DFT results

compound; symmetry; theory; result
Pd₂RuSe₂; Ibam, #72; r2SCAN; volume per atom 17.0 Å^3/atom
BaCdFP; P4/nmm, #129; r2SCAN; "hull distance 0.0 meV per atom; cohesive energy per atom 3.89 eV atom⁻¹; mass per unit volume 5.53 g/cm³"